Computed values

compound  symmetry  method  max. phonon frequency at q = 0 (r2SCAN, without NAC) [1/cm]  maximum phonon frequency (dispersion-corrected r2SCAN) [1/cm]  average phonon frequency ⟨ω⟩ calculated with r2SCAN [1/cm]  first phonon bandgap edge ratio f_upper/f_lower from vdW-corrected r2SCAN (1 when no gap exists)  DFT-r2SCAN zero point energy [meV per atom]  phonon entropy at 298 K calculated with r2SCAN [J/(mol K)]
Sc₂Ta₄O₂Se₁₁  P1̄  r2SCAN+rVV10, harmonic  851  859  181  2.22  33.6  663